{"formula": "Ta2Mn2FeAl", "sg": "Cmcm, no. 63", "xc": "PBEsol+DMFT", "electronic heat capacity coefficient [mJ/(mol K²)]": 62.94}